When Gd2GeBr2 in P-3m1 is calculated with r²SCAN+rVV10, the largest magnetic moment from the spin density integrated over an atomic sphere is 7.04 Bohr magnetons.
We ran r²SCAN+rVV10 on La2GaBi in Cmcm and found that its interband part of Im ε(ω) at a photon energy of 3 eV is 11 and its interband part of Im ε(ω) at a photon energy of 5 eV is 9.6.
We ran r²SCAN+U+rVV10 on MnNpBr₅ in C2/c and found that its formation energy relative to the convex hull is 138 meV per atom, its crystallographic density Dx is 4.58 g/cm3 and its ΔEf with SOC is -1.480 eV/atom.
We ran r²SCAN+rVV10 on C14H12BrClOS in P1 and found that its elastic constant C11 is 21.0 GPa, its elastic constant C12 is 7.6 GPa, its elastic constant C13 is 8.5 GPa, its elastic constant C22 is 17.5 GPa, its elastic constant C23 is 6.6 GPa and its elastic constant C33 is 21.2 GPa.
When a neutral vacancy on the oxygen sublattice in SrMo₂O₅(SeO₃)₂ in P-1 (2i site at (0.17, 0.48, 0.34), O-rich conditions) is calculated with r²SCAN+rVV10, the ΔEf without atomic relaxation is 2.82 eV and the change in total magnetic moment is 0.0 Bohr magnetons.
When Ba6Bi2PN in P21/c is calculated with r²SCAN+rVV10, the Pugh's ductility index (B/G) is 2.22, the compressional wave velocity is 3.09 km s⁻¹, the shear sound velocity is 1.64 km s⁻¹, the mean sound velocity vm is 1.83 km s⁻¹, the Debye temp. is 162 K and the κL,min is 0.31 W/mK.
When Ba₂Au₁₅Sn₂ in R-3m is calculated with r2SCAN, the resistivity–mean free path product along the worst axis is 29.3 ×10⁻¹⁶ Ω m².
We ran r2SCAN on Ag₅Au₃S₄ in P1 and found that its DOS effective mass md* of the conduction band is 0.69 m₀, its Nc at 300 K is 1.4e+19 per cm³, its energy difference between the first and second conduction bands is 0.15 eV, its hole eff. mass is 1.5 m₀, its m*_DOS,h is 2.4 m₀ and its valence band effective density of states Nv at 300 K is 9.5e+19 per cm³.
We ran r2SCAN on DyP₅ in P2₁/m (temp. 300 K) and found that its median mean free path of heat-carrying phonons is 80 nm, its median group velocity of heat-carrying phonons is 2.9 km s⁻¹ and its median τph (heat carriers) is 24 ps.
When TlAuH₂F₈ in P-1 is calculated with r²SCAN+rVV10, the formation energy relative to the convex hull is 56 meV per atom, the E_coh is 3.08 eV/atom, the crystallographic density Dx is 6.85 g/cm3 and the ΔEf with SOC is -1.582 eV/atom.
When a chromium-on-cadmium substitution in wurtzite CdSe in P6₃mc (1 out of 18) is calculated with r2SCAN, the lattice parameter a is 4.319 Å, the lattice parameter c is 7.086 Å, the mean distance between the dopant and its 4 nearest neighbours is 2.541 Å and the ΔV_atom/V_atom is -0.831 %.
When NbRhCoCu in F-43m is calculated with HSE06, the lowest optical phonon frequency at Γ (imaginary shown as negative) is 195.2 cm-1.